DFT results

We ran GFN1-xTB (tight binding) on Al₄PAs₂Sb (Amm2, no. 38) and found that its volume of the conventional unit cell is 358.1 Å³, its number of atoms in the cell is 16 and its volume per atom is 22.38 Å³.
We ran SevenNet-0 (machine-learned potential) on CoCu2 (P-3m1) and found that its volume of the conventional unit cell is 34.01 Å³ and its number of atoms in the cell is 3.
We ran GGA-PBE on PdCoNi (P6̄m2, no. 187) and found that its volume of the conventional unit cell is 37.99 Å³ and its number of formula units Z is 1.
When NbWTiC₃ (P3m1, no. 156) is calculated with GGA-PBEsol, the volume of the conventional unit cell is 78.55 Å³, the number of atoms in the cell is 6 and the volume per atom is 13.09 Å³.
We ran GGA-PBEsol on KAg₂AsO₄ (I4̄2m, no. 121) and found that its volume of the conventional unit cell is 240.4 Å³ and its number of formula units Z is 2.
When Ag2CdSiTe4 (I-42m) is calculated with r²SCAN, the volume of the conventional unit cell is 504.7 Å³ and the number of atoms in the cell is 16.
We ran vdW-DF-C09 on ReSSe (P3m1, no. 156) and found that its volume of the conventional unit cell is 219.0 Å³ and its number of formula units Z is 4.
We ran HSE on Zn₂Cd₂SSe₃ (P4̄2₁m, no. 113) and found that its volume of the conventional unit cell is 400.7 Å³ and its number of formula units Z is 2.
We ran GGA-PBEsol on Ta₂Nb₂TiC₅ (C2/m, no. 12) and found that its volume of the conventional unit cell is 215.6 Å³, its number of formula units Z is 2 and its volume per atom is 10.78 Å³.
We ran HISS+SOC on PtCoSi (P4/nmm) and found that its volume of the conventional unit cell (6 atoms) is 73.09 Å³.
We ran GGA-PBE on PbMgSeTe (P3m1, no. 156) and found that its volume of the conventional unit cell (Z = 1) is 150.4 Å³ and its volume per atom is 37.60 Å³.
We ran GGA-PBEsol on CdHf₃N₄ (Pm3̄m, no. 221) and found that its volume of the conventional unit cell is 94.12 Å³ and its number of atoms in the cell is 8.